DFT results

Formula & Space group & Case & Method & Remark & Result & measured \\
\hline
C3 Hf1 Nb2 & P-3m1, #164 & (10-12) facet & r2SCAN meta-GGA & - & γ$_{surf}$ 1.66 J/m² & - \\
Ni2 O7 Y2 & Fd-3m, #227 & - & r2SCAN+U & - & bulk modulus B 207 GPa & - \\
Al2 S1 Se2 & I4$_1$md, #109 & - & r2SCAN+D3(BJ) & - & wavenumber of the lowest-lying optical phonon at the Brillouin zone centre (negative if imaginary) 65.80 cm⁻¹; average lattice thermal conductivity at 300 K 4.619 W m⁻¹ K⁻¹; in-plane (⊥ c) lattice thermal conductivity at 300 K 4.806 W m⁻¹ K⁻¹; κ$_L$ along the c axis at 300 K 4.246 W m⁻¹ K⁻¹; average lattice thermal conductivity of the isotopically pure crystal at 300 K 4.681 W m⁻¹ K⁻¹ & - \\
Pb7 S1 Se5 Te1 & R3m, #160 & - & PET-OMAD-S (machine-learned potential) & - & Hill shear modulus 22.23 GPa; polycrystalline Young's modulus (Hill) 57.70 GPa; c$_{11}$ 76.85 GPa; c$_{12}$ 25.49 GPa; c$_{13}$ 40.56 GPa; c$_{33}$ 61.19 GPa & - \\
Mg4 S1 Se2 Te1 & C222, #21 & +1.6% [001] uniaxial strain & r2SCAN meta-GGA & - & a-axis length 5.939 angstrom; lattice constant b 17.94 angstrom; lattice constant c 12.15 angstrom; ρ 3.193 g/cc; mean nearest-neighbour (NN) spacing 2.541 angstrom; minimum first-shell distance around S 2.474 angstrom & - \\
Ga1 Hf2 Zn1 & P4/mmm, #123 & - & MGGAC & - & calculated bandgap energy 0.00 eV & - \\
Ag1 Cu1 Ge1 Hg1 S4 & I-4, #82 & - & PET-OMat-S (machine-learned potential) & without LO-TO splitting & highest phonon wavenumber at q = 0 (without LO–TO splitting) 342 cm⁻¹ & - \\
Ac2 Li6 O7 & P-1, #2 & - & r2SCAN meta-GGA & - & n(Ac 6d) per atom summed over filled states 1.2; DOS-weighted average of E − E$_{VBM}$ over occupied Ac 6d states -1.93 eV; n(Ac 5f) per atom summed over filled states 0.5; DOS-weighted average of E − E$_{VBM}$ over occupied Ac 5f states -1.33 eV; n(O 2p) per atom summed over filled states 4.9; DOS-weighted average of E − E$_{VBM}$ over occupied O 2p states -1.58 eV & - \\
Cu1 F5 Tl1 & C2/c, #15 & - & r2SCAN+U & - & E$_{form}$ -1.92 eV per atom & - \\
Sc4Np4O11 & Pm & - & r2SCAN+U & - & average Bader volume of Sc 9.2 Å³; average Bader volume of Np 19.5 Å³; average Bader volume of O 12.9 Å³ & - \\
Cu2FeAsO6 & P1 & - & r2SCAN+U & - & Bader partial charge averaged over Cu sites 1.25 e; Bader partial charge averaged over Fe sites 1.94 e; Bader partial charge averaged over As sites 2.84 e; Bader partial charge averaged over O sites -1.21 e & - \\
Al2 Fe1 Pd1 & Fm-3m, #225 & - & r2SCAN meta-GGA & - & shear modulus G 81 GPa; Young's modulus E 203 GPa & - \\
Ag3 Au3 Ca2 Ga4 & Imm2, #44 & - & PET-MAD-S 1.6 (machine-learned potential) & - & E$_{form}$ -0.40 eV per atom & - \\
CaRu2SiC & Cmcm & 99Ru Mössbauer spectrum & r2SCAN meta-GGA & - & Ru Mössbauer shift δ (w.r.t. Ru metal) -0.11 mm/s; quadrupole coupling eQV_zz at the Ru site -0.74 mm/s; V$_{zz}$(Ru) -9.54 ×10²¹ V/m²; η$_Q$(Ru) 0.67 & - \\
Na2 Ni2 O12 S3 & C2/c, #15 & - & r2SCAN+U & - & mean atomic volume 12.3 A^3/atom & - \\
Cd2 Ho1 & P6/mmm, #191 & - & SevenNet-l3i5 (machine-learned potential) & - & E$_{form}$ -0.31 eV per atom & - \\
Er1 Mn2 O5 & Pbam, #55 & 600 K & r2SCAN+U & - & κ$_L$ ∥ a (within one 100 nm grain) 2.4 W m⁻¹ K⁻¹; grain-interior phonon thermal conductivity parallel to b at 100 nm grain size 3.5 W m⁻¹ K⁻¹; c-axis lattice thermal conductivity of a single 100 nm grain 3.9 W m⁻¹ K⁻¹ & - \\
Ir1 Mg1 Zn1 & Amm2, #38 & - & DFT (PBEsol) & - & N(E) within ~0.4 eV of E$_F$ 0.293 states/eV per atom & - \\
O3 Sc2 & Ia-3, #206 & temperature: 600 & Boltzmann equation in PET-MAD, on a structure that the potential relaxed and DFT didn't & - & relative coherence contribution to the lattice thermal conductivity at 600 K (BTE, machine-learned potential) 23.00 %; 4ph share of the total scattering rate of heat-carrying phonons at 600 K (phonon BTE with an ML potential) 5.0 %; Λ$_{50}$ at 600 K (phonon BTE, MLIP) 29.7 nm; a-axis lattice thermal conductivity at 600 K (BTE, machine-learned potential) 6.41 W m⁻¹ K⁻¹; lattice thermal conductivity κ$_b$ at 600 K from BTE calculations with an ML potential 6.41 W m⁻¹ K⁻¹; lattice thermal conductivity κ$_L$ in the c direction at 600 K from the phonon BTE with a machine learning interatomic potential 6.41 W m⁻¹ K⁻¹ & - \\
Ba1 Hg1 Sn1 & P6$_3$/mmc, #194 & negative charge carriers (e⁻) & HSE06 + spin-orbit coupling & - & max. power factor/τ (T = 300 K) 12 ×10¹⁰ W/(m K² s); max. power factor/τ (T = 600 K) 38 ×10¹⁰ W/(m K² s); max. power factor/τ (T = 900 K) 64 ×10¹⁰ W/(m K² s) & - \\
Ba2Ir2Sn2B & C2/m & - & r2SCAN meta-GGA & - & partial DOS of Ba 5d states at E$_F$ per eV and Ba atom 0.34; partial DOS of Ir 5d states at E$_F$ per eV and Ir atom 0.35; partial DOS of Sn 5s states at E$_F$ per eV and Sn atom 0.020; partial DOS of Sn 5p states at E$_F$ per eV and Sn atom 0.38; partial DOS of B 2p states at E$_F$ per eV and B atom 0.13 & - \\
Fe4 Sb2 Y1 & P4$_2$/mnm, #136 & - & r2SCAN + spin-orbit coupling & - & magnetocrystalline anisotropy energy per unit volume 0.74 MJ/m³; MAE 0.14 meV per magnetic atom; magnetocrystalline anisotropy field μ₀H_A 1.9 T; dimensionless magnetic hardness (κ) 0.98; theoretical maximum energy product 193 kJ/m³; spin contribution to the magnetization 0.99 T & - \\
B4 La2 Ru5 & Fmmm, #69 & - & r2SCAN meta-GGA & - & elastic constant C$_{44}$ 59.8 GPa; elastic constant C$_{55}$ 74.2 GPa; elastic constant C$_{66}$ 60.7 GPa & - \\
rock-salt PbTe & Fm-3m, #225 & - & r2SCAN+rVV10 & - & static relative permittivity 275.0 & static permittivity 414 (298 K) \\
Ag1 Ca3 Cu1 & P2$_1$/m, #11 & - & r2SCAN meta-GGA & - & average Bader volume of Ca 17.9 Å³; average Bader volume of Cu 32.0 Å³; average Bader volume of Ag 53.7 Å³ & - \\
ferroelectric orthorhombic HfO$_2$ & - & titanium atom occupying a hafnium lattice site ($\mathrm{Ti_{Hf}}$) & HSE06 hybrid DFT & - & (2+/0) thermodynamic transition level above the valence band edge 0.89 eV; (2+/0) thermodynamic transition level below the conduction band edge 5.19 eV; (0/−) thermodynamic transition level above the valence band edge 3.58 eV; (0/−) thermodynamic transition level below the conduction band edge 2.51 eV; (−/2−) thermodynamic transition level above the valence band edge 5.05 eV; (−/2−) thermodynamic transition level below the conduction band edge 1.03 eV & - \\
Ce1 Na2 S4 Ti1 & P2/m, #10 & - & r2SCAN meta-GGA & - & n(Ce 5d) per atom summed over filled states 1.9; n(Ce 4f) per atom summed over filled states 1.2; DOS-weighted average of E − E$_F$ over occupied Ce 4f states -0.51 eV; n(Ti 3d) per atom summed over filled states 2.5; DOS-weighted average of E − E$_F$ over occupied Ti 3d states -2.62 eV; n(S 3p) per atom summed over filled states 4.9 & - \\
FrYbCdTe3 & Cmcm & - & r2SCAN+rVV10 & - & shortest Cd–Te distance 2.79 angstrom; shortest Yb–Te distance 3.10 angstrom; shortest Fr–Te distance 3.89 angstrom & - \\
As1 B1 Si2 & I-42d, #122 & negative charge carriers (e⁻) & HSE06 + spin-orbit coupling & - & Seebeck coefficient (1e+18 cm⁻³ doping, 900 K) -141 μV/K; Seebeck coefficient (1e+19 cm⁻³ doping, 900 K) -364 μV/K; Seebeck coefficient (1e+20 cm⁻³ doping, 900 K) -207 μV/K; Seebeck coefficient (1e+21 cm⁻³ doping, 900 K) -64 μV/K & - \\
Pt5 Si3 Sr2 & Ibam, #72 & - & r2SCAN meta-GGA & - & DOS(E$_F$) 0.36 per eV per atom & - \\
Co1 O6 Sr2 Te1 & P-1, #2 & - & HSE06 hybrid DFT & - & calculated direct band gap 3.30 eV; calculated E$_{gap}$ with SO coupling 3.23 eV & - \\
ZrN on H-terminated diamond(111) & - & - & r2SCAN meta-GGA & - & interfacial energy γ 0.80 J/m² & - \\